DFT results

With r2SCAN, we obtain for tetragonal Sn$_2$CGe (P$\bar{4}$m2) a volume of the unit cell (Z = 1) of 87.54 Å³.
With PW91, we obtain for BeY2As2Te (P-6m2) a unit-cell volume (6 atoms) of 177.7 Å³.